Simulation summary

Task: estimate the r²SCAN + spin-orbit coupling result for FrTaN2 (I-42d, no. 122).
Answer: r²SCAN bandgap including SOC 2.43 eV

Task: estimate the DFT-r2SCAN result for Na2HgF6 (Pnnm).
Answer: B0 18 GPa

Q: What does DFT-r2SCAN give for the (111) surface plane of Cs3CaInSn3 (Pnma, no. 62) (remark: may be polar)?
A: The specific surface energy is 0.26 J/m².

Task: estimate the DFT-r2SCAN result for Ti5Ga3O (P6_3/mcm, no. 193).
Answer: density of states at the Fermi energy 0.52 per eV per atom